Simulation summary

RhSbO4 [I41md] by r²SCAN -> Rh c-axis RMS displacement at 298 K 0.043 Å, u_rms,⊥c(Rh, 298 K) 0.053 Å, Sb c-axis RMS displacement at 298 K 0.045 Å, u_rms,⊥c(Sb, 298 K) 0.055 Å, O c-axis RMS displacement at 298 K 0.059 Å, u_rms,⊥c(O, 298 K) 0.088 Å
AgIn3As2S2 [P-4m2], neutral In vacancy (next to 4 As), 32-atom cell by HSE -> calculated max. energy gap near EF 0.653 eV, calculated occupied-unoccupied gap 0.000 eV
BaMgZn2Ge2 [P-3m1, trigonal] by r²SCAN -> elastic tensor component C11 123 GPa, elastic tensor component C12 40.6 GPa, elastic tensor component C13 30.0 GPa, elastic tensor component C33 73.7 GPa, elastic tensor component C44 28.2 GPa, elastic tensor component C14 21.4 GPa
Nd3Mn4Sn4 [Immm] by r²SCAN (remark: 4f levels left out) -> density of states at the Fermi energy including spin-orbit interaction 0.53 per eV per atom